{"formula": "monoclinic HfO₂", "case": "sodium at the hafnium position", "xc": "DD-RSH-CAM", "remark": "further charges may be stable", "transition level above valence band (+1/0) [eV]": 1.36, "transition level below conduction band (+1/0) [eV]": 5.51, "transition level above valence band (0/-1) [eV]": 2.25, "transition level below conduction band (0/-1) [eV]": 4.61, "transition level above valence band (-1/-3) [eV]": 2.30, "transition level below conduction band (-1/-3) [eV]": 4.56}